Simulation summary

With DFT (r2SCAN), we obtain for half-Heusler TiCoAs a largest shear thickness coupling k2 of 1.7 %, a largest clamped film e31f of 0.72 C/m² and a largest harvesting figure of 2.1 GPa. Calculations on Ba4In6O13 (space group Iba2, No. 45) with DFT (r2SCAN) yield a largest shear thickness coupling k2 of 2.5 %, a largest clamped film e31f of 0.57 C/m² and a largest harvesting figure of 2.4 GPa. Calculations on hilgardite-1A (Ca2B5O9Cl·H2O) (space group P1, No. 1) with DFT (r2SCAN) yield a largest shear thickness coupling k2 of 4.7 %, a largest clamped film e31f of 0.50 C/m² and a largest harvesting figure of 3.7 GPa. Calculations on ordered Sr0.5Ca0.5O2 (space group C2, No. 5) with DFT (r2SCAN) yield a largest shear thickness coupling k2 of 0.2 %, a largest clamped film e31f of 0.06 C/m² and a largest harvesting figure of 0 GPa. Calculations on MnGa2Te3S (space group P1, No. 1) with r²SCAN+rVV10 and PBEsol+U yield a largest shear thickness coupling k2 of 0.3 %, a largest clamped film e31f of 0.12 C/m² and a largest harvesting figure of 0.14 GPa.